Simulation summary

Calculations on Ag2CdSiSSe3 [Cm] with DFT (LDA) yield a CBM effective mass of 0.09 m_0. With rVV10, we obtain for C14H14N4O4 [P-1] ((001) in-plane biaxial strain of +1.5%) (remark: doubtful) a CBM effective mass of 3.37 m_0. Calculations on AgNa4At5 [R-3m] with r2SCAN+rVV10 yield a CBM effective mass of 0.21 m_0. Calculations on RuHgBr6 [C2/m] with r2SCAN+rVV10 yield a CBM effective mass of 6.00 m_0. Calculations on AlGa2As3 [C222] with DFT-r2SCAN (remark: doubtful) yield a CBM effective mass of 0.09 m_0. With DFT-PBEsol, we obtain for CrBaO4 [I4_1/a] (P = 2.5 GPa) a CBM effective mass of 3.40 m_0. Calculations on ordered Bi2Te1.5Se1.5 [Cm] with HSE06+SOC yield a CBM effective mass of 0.20 m_0. With DFT-r2SCAN, we obtain for AgSe2O5 [Pbcn] a CBM effective mass of 4.70 m_0. With DFT-r2SCAN, we obtain for NpAlBaO6 [P312] a CBM effective mass of 23.00 m_0. Calculations on C14H8N2 [P2_1/c] with r2SCAN+rVV10 yield a CBM effective mass of 3.30 m_0. With r2SCAN+D3(BJ), we obtain for LiAgBaSe2 [Cmme] (remark: doubtful) a CBM effective mass of 0.23 m_0. With DFT-r2SCAN, we obtain for ordered Mg0.4Cd0.6Se0.8Te0.2 [Imm2] a CBM effective mass of 0.15 m_0. With AM05, we obtain for ordered Hg0.25Zn0.75Te0.5S0.5 [Cm] (remark: doubtful: the gap is so narrow that the bands may be inverted) a CBM effective mass of 0.07 m_0. Calculations on CuBi2KS4 [Cmc2_1] with DFT-r2SCAN yield a CBM effective mass of 0.35 m_0. Calculations on C10H10Br2N2Pd [C2/m] with r2SCAN+rVV10 (remark: doubtful) yield a CBM effective mass of 1.47 m_0. Calculations on SnCu2BaSe4 [I222] with r2SCAN+rVV10 yield a CBM effective mass of 0.44 m_0.